DFT-PBEsol gives In2Ge (Fm-3m) a cell volume (12 atoms) of 307.6 Å³ and a volume per atom of 25.63 Å³.
DFT-PBEsol gives Fe3RuPtNi (P4mm) (remark: not the ground state) a cell volume of 73.79 Å³, a number of atoms in the cell of 6 and a volume per atom of 12.30 Å³.
GFN1-xTB (tight binding) predicts that Sn2Ge3 (R3m) has a cell volume (hexagonal axes, 30 atoms) of 826.0 Å³.
DFT-PBEsol predicts that Cu2Y2TeS3 (Cm) has a cell volume of 337.5 Å³ and a number of formula units Z of 2.
PET-OMat-S (machine-learned potential) predicts that BaSb2 (P21/m) has a cell volume of 218.4 Å³ and a number of atoms in the cell of 6.
r2SCAN+U predicts that MnSbO4 (Pbcn) has a cell volume (24 atoms) of 267.4 Å³.
HSE06+D3 predicts that NaSbTeSe (Cc) has a cell volume of 443.4 Å³ and a number of atoms in the cell of 16.
r2SCAN+rVV10 predicts that MnY2Te7 (Cmmm) has a cell volume (20 atoms) of 584.8 Å³.